Calculated properties

When ScMg2Cu in I4/mmm, tetragonal is calculated with r2SCAN, the interband ε2 (3 eV) is 8.3 and the interband ε2 (5 eV) is 6.4.

We ran r2SCAN on UTaB4 in P6/mmm, hexagonal and found that its interband ε2 (3 eV) is 16 and its interband ε2 (5 eV) is 10.

We ran r2SCAN on SrV2As2 in I4/mmm, tetragonal and found that its interband ε2 (0.5 eV) is 20, its interband ε2 (0.75 eV) is 14, its interband ε2 (1 eV) is 15, its interband ε2 (1.25 eV) is 12, its interband ε2 (1.5 eV) is 10 and its interband ε2 (2 eV) is 9.9.

When SrAuAl3 in I4mm, tetragonal is calculated with r2SCAN, the interband ε2 (3 eV) is 13 and the interband ε2 (5 eV) is 4.2.